We ran r²SCAN on NaSr2TcO6 in P21/c and found that its B_0 is 87 GPa.
When B33 ZrPt is calculated with r²SCAN, the B_0 is 178 GPa.
We ran r²SCAN on Mg2Pd4SnBi in R-3m and found that its B_0 is 109 GPa.
When Ca₃Zn₃BiP₂H₃ in #146 is calculated with PET-OMat-S (machine-learned potential), the B_0 is 48 GPa.
We ran GFN1-xTB (tight binding) on Pb₃CdSe₂Te₂ in #166 and found that its B_0 is 72 GPa.
We ran r²SCAN+D4 on GeTe₂ in #137 and found that its B_0 is 22 GPa.
We ran r²SCAN on Si₁₆BC₁₄N in #121 and found that its B_0 is 220 GPa.
We ran r²SCAN on Nb₅In₂Ga in #140 and found that its B_0 is 158 GPa.
We ran r²SCAN+rVV10 on Mg₃Te₂Se in #9 and found that its B_0 is 42 GPa.
We ran r²SCAN on Ba₂Zn₄Sn₃Bi in #115 and found that its B_0 is 49 GPa.
When SrZrV₂O₈ in #164 is calculated with r²SCAN, the B_0 is 76 GPa.
When Ba₂ZnBiSb in #36 is calculated with r²SCAN+rVV10, the B_0 is 32 GPa.
We ran r²SCAN+rVV10 on Sc₅AsTe₅ in #12 and found that its B_0 is 61 GPa.
When NbMnRuGa in #216 is calculated with r²SCAN, the B_0 is 177 GPa.
We ran r²SCAN on Ca₂PtSi₃ in #191 and found that its B_0 is 82 GPa.
When YMg₂In₃ in #123 is calculated with r²SCAN, the B_0 is 55 GPa.
When K₂NaNbSe₄ in #121 is calculated with SevenNet-0 (machine-learned potential), the B_0 is 13 GPa.